Compound; Symmetry; Method; Result
RuPdGe; P4/nmm; MACE-MPA-0 (machine-learned potential); "cell volume V (6 atoms) 92.15 Å³; volume per atom 15.36 Å³"
YZrPd6; #123; DFT-r2SCAN; unit-cell volume (Z = 1) 132.3 Å³
Au2AgSn4; #166; DFT-r2SCAN; "cell volume V (hexagonal axes) 504.8 Å³; number of formula units Z 3; volume per atom 24.04 Å³"
CuRh2Al4; #65; PET-OMat-S (machine-learned potential); "unit cell volume 207.1 Å³; number of atoms in the cell 14"